r²SCAN+U+rVV10 shifted to the HSE06 gap run on Rb3Mn2SnCl9 [P-3m1] finished: refractive index for 589 nm light polarised normal to the c axis = 1.89, refractive index along the c axis at 589 nm = 1.90
r²SCAN shifted to the HSE06 gap run on Rb2Cu2US4 [C2/m] finished: refractive index (589 nm, nearly ⊥ ab plane) = 2.21, index of refraction at 589 nm along a principal axis tilted 3° from a = 2.63, refractive index at 589 nm for light polarized along b = 2.68
r²SCAN+U+rVV10 shifted to the HSE06 gap run on CoAgTlCl4 [I-4] finished: refractive index for 589 nm light polarised normal to the c axis = 1.92, refractive index along the c axis at 589 nm = 1.81
r²SCAN shifted to the HSE06 gap run on La5MgRe3O16 [P-1] finished: refractive index at 589 nm in a direction 52° from the b axis = 2.01, refractive index (589 nm, 30° from c) = 2.83, index of refraction at 589 nm along a principal axis tilted 39° from a = 2.89
r²SCAN+rVV10 shifted to the HSE06 gap run on Ag4Ba4Si2Te9 [Pbam] finished: refractive index along the a axis at 589 nm = 3.49, refractive index at 589 nm for light polarized along b = 3.53, refractive index along the c axis at 589 nm = 3.64
r²SCAN shifted to the HSE06 gap with spin–orbit coupling run on ThTl2I4Br2 [C2/m] finished: index of refraction at 589 nm along a principal axis tilted 21° from a = 2.24, refractive index at 589 nm for light polarized along b = 2.29, refractive index (589 nm, 15° from c) = 2.33
r²SCAN+U shifted to the HSE06 gap run on UCeLi2F8 [I-4] finished: refractive index for 589 nm light polarised normal to the c axis = 1.58, refractive index along the c axis at 589 nm = 1.66
r²SCAN+U shifted to the HSE06 gap run on Co3CuTl2F12 [P1] finished: refractive index (589 nm, 58° from c) = 0.95, refractive index at 589 nm in a direction 55° from the b axis = 1.48, index of refraction at 589 nm along a principal axis tilted 41° from a = 1.78